Simulation summary

## CeIrPt2B in No. 99
DFT (r2SCAN) results
shear modulus: 67 GPa
E: 181 GPa

## MoWAu8 in No. 65
EAM (force field) results
lowest zone-center optical phonon frequency (negative if imaginary): 44.20 1/cm

## SrGaGeH in No. 156, holes
HSE06 + SOC results
Seebeck coefficient at 600 K and a carrier concentration of 1e+18 cm⁻³: 502 μV/K
Seebeck coefficient at 600 K and a carrier concentration of 1e+19 cm⁻³: 311 μV/K
Seebeck coefficient at 600 K and a carrier concentration of 1e+20 cm⁻³: 154 μV/K
Seebeck coefficient at 600 K and a carrier concentration of 1e+21 cm⁻³: 62 μV/K

## La4AgAuN in No. 63
DFT (r2SCAN) results
CIELAB lightness L*: 77
a*: 1
CIE 1976 b* coordinate: 6
C*_ab: 6

## BaFe2(P2O7)2 in P-1
r²SCAN+U results
square root of the a-axis mean-square displacement of P at 298 K: 0.072 Å
rms displacement of P along the b axis at 298 K: 0.069 Å
root mean square atomic displacement (P, ∥ c, 298 K): 0.070 Å
square root of the a-axis mean-square displacement of O at 298 K: 0.094 Å
rms displacement of O along the b axis at 298 K: 0.092 Å
root mean square atomic displacement (O, ∥ c, 298 K): 0.091 Å

## cubic Laves phase TaCr2
DFT (r2SCAN) results
ħΩ_p: 4.2 eV
rms electron speed at E_F: 0.32 ×10⁶ m/s
D(E_F) including both spins: 0.91 per eV per atom
λ: 0.77
λ_tr: 0.74
λ_tr-weighted median phonon energy: 22 meV

## BiTeI in No. 156
r²SCAN+rVV10 results
energy per unit area required to peel a layer from the bulk: 15.4 meV/Å^2
exfoliation energy E_exf: 84 meV/atom
work function difference ΔΦ between the two faces of the monolayer: 0.38 eV

## CaSnF6 in P21/c
rev-vdW-DF2 results
crystal density: 3.34 g/cm³
energy relative to the most stable decomposition products: -86 meV/atom